Computed values

With r2SCAN+rVV10, we obtain for C26H28Cl2CuN4Se4 in P-1 a magnetic moment per formula unit of 0.00 μB. With r2SCAN, we obtain for Fe$_5$Ge in P$\bar{3}$m1, No. 164 a total spin moment per formula unit of 12.85 μB. Calculations on K2CeCoO4 in I-4 with r2SCAN+U yield a total spin moment of 0.00 μB/formula unit. Calculations on Zr$_4$SiC$_2$ in Cmcm, No. 63 with r2SCAN yield a total magnetic moment of 0.00 μB per formula unit. With r2SCAN, we obtain for Sm$_2$Ir$_2$Cd in P4/mbm, No. 127 (remark: 4f moments left out) a total spin moment per formula unit of 0.00 μB. With DD-r2SCANH, we obtain for CsCrTe2 in R3m (remark: other calculations of this phase find no net moment) a net magnetic moment per formula unit of 3.0 μB. With PBE+U, we obtain for K$_2$Tl$_3$FeO$_4$ in Ibam, No. 72 a magnetic moment per formula unit of 0.00 μB. Calculations on stannite-type Cu$_2$CdGeTe$_4$ with r2SCAN yield a magnetic moment of 0.00 μB/formula unit. Calculations on NiSnTa$_2$O$_8$ in C2/m, No. 12 with LDA (remark: another spin order may be lower) yield a net moment of 2.00 μB/formula unit. Calculations on CaCrF$_6$ in R$\bar{3}$, No. 148 with r2SCAN yield a total magnetic moment per formula unit of 2.0 μB. Calculations on TiAgF6 in P-1 with MVS (remark: other calculations of this phase find no net moment) yield a total magnetic moment per formula unit of 1.00 μB. With PBE, we obtain for Y5Pb3 in P63/mcm a net moment of 0.00 μB/formula unit.